W17Mo3S38 (Imm2), (010) surface, slab: large by the study of adsorption in HSE06 (starting from r²SCAN+rVV10's structures) -> adsorption energy E$_{ads}$ of CO calculated with the HSE06 hybrid functional -0.84 eV
tetragonal Na$_2$UGeO$_6$ (P4$_2$/m, no. 84), (112) slab by the study of adsorption in HSE06 (starting from r²SCAN's structures) -> adsorption energy E$_{ads}$ of CO calculated with the HSE06 hybrid functional -0.11 eV